MgGa3 (P4/mmm) by PBEsol → lowest q = 0 optical phonon frequency ν_opt (minus sign if imaginary) 97.96 cm-1, average linear thermal expansion coefficient at 300 K 27.76 ppm/°C, mean Gruneisen parameter ⟨γ⟩ (300 K) 2.114, isobaric heat capacity Cp at T = 300 K 102.48 J/(mol K), 298.15 K entropy 166.12 J/(mol K)
MgLa2Al (Fm-3m) by r2SCAN → lowest q = 0 optical phonon frequency ν_opt (minus sign if imaginary) 121.0 cm-1, average linear thermal expansion coefficient at 300 K 9.858 ppm/°C, mean Gruneisen parameter ⟨γ⟩ (300 K) 0.889, isobaric heat capacity Cp at T = 300 K 98.56 J/(mol K), 298.15 K entropy 163.12 J/(mol K)
Al5 Ga1 Sb6 (No. 25) by PET-OMAD-S (machine-learned potential) → lowest q = 0 optical phonon frequency ν_opt (minus sign if imaginary) 44.38 cm-1, average linear thermal expansion coefficient at 300 K 3.106 ppm/°C, mean Gruneisen parameter ⟨γ⟩ (300 K) 0.353, isobaric heat capacity Cp at T = 300 K 275.2 J/(mol K), 298.15 K entropy 408.5 J/(mol K)
B1 Ca1 N1 Pt1 (No. 129) by PBEsol → lowest q = 0 optical phonon frequency ν_opt (minus sign if imaginary) 108.8 cm-1, average linear thermal expansion coefficient at 300 K 9.449 ppm/°C, mean Gruneisen parameter ⟨γ⟩ (300 K) 1.718, isobaric heat capacity Cp at T = 300 K 81.92 J/(mol K), 298.15 K entropy 94.80 J/(mol K)
Cr1 Mo1 Ta2 (No. 225) by PBEsol → lowest q = 0 optical phonon frequency ν_opt (minus sign if imaginary) 164.6 cm-1, average linear thermal expansion coefficient at 300 K 5.998 ppm/°C, mean Gruneisen parameter ⟨γ⟩ (300 K) 1.673, isobaric heat capacity Cp at T = 300 K 96.44 J/(mol K), 298.15 K entropy 125.16 J/(mol K)
Cd1 Mg4 S1 Se4 (No. 44) by r2SCAN → lowest q = 0 optical phonon frequency ν_opt (minus sign if imaginary) 47.13 cm-1, average linear thermal expansion coefficient at 300 K 4.850 ppm/°C, mean Gruneisen parameter ⟨γ⟩ (300 K) 0.521, isobaric heat capacity Cp at T = 300 K 229.8 J/(mol K), 298.15 K entropy 330.9 J/(mol K)
Al2 In1 P3 (No. 119) by PET-OMAD-S (machine-learned potential) → lowest q = 0 optical phonon frequency ν_opt (minus sign if imaginary) 77.74 cm-1, average linear thermal expansion coefficient at 300 K 3.314 ppm/°C, mean Gruneisen parameter ⟨γ⟩ (300 K) 0.469, isobaric heat capacity Cp at T = 300 K 128.70 J/(mol K), 298.15 K entropy 152.04 J/(mol K)
Al5 Ga1 N5 P1 (No. 146) by PET-OMAD-S (machine-learned potential) → lowest q = 0 optical phonon frequency ν_opt (minus sign if imaginary) 168.9 cm-1, average linear thermal expansion coefficient at 300 K 3.623 ppm/°C, mean Gruneisen parameter ⟨γ⟩ (300 K) 0.738, isobaric heat capacity Cp at T = 300 K 205.9 J/(mol K), 298.15 K entropy 163.6 J/(mol K)